Calculated properties

tetragonal LaOF(001)/cubic InP(100) stack, lattice match 4
functional: r2SCAN+rVV10
work of separation W_sep: 1.06 J/m2
shortest nearest-neighbor distance across the interface: 2.20 Å
interfacial dipole shift: -0.273 eV

monoclinic HfS3(001)/cubic YN(100) stack
functional: r2SCAN+rVV10
work of separation W_sep: 0.58 J/m2
shortest nearest-neighbor distance across the interface: 3.10 Å
interfacial dipole shift: 1.11 eV

monoclinic Ir4Si5(001)/hexagonal Nb3Se4(11-20) stack
functional: r2SCAN+rVV10
work of separation W_sep: 1.46 J/m2
shortest nearest-neighbor distance across the interface: 2.47 Å
work function difference (film minus the substrate): -0.05 eV

Cu(111)/anti-CdI2-structured Nb2C(01−11) interface
functional: r2SCAN+rVV10
work of separation W_sep: 3.26 J/m2
min(W_sep, 2γ_metal): 3.26 J/m2
wetting angle: 41 °
vertical distance across the interface: 2.13 Å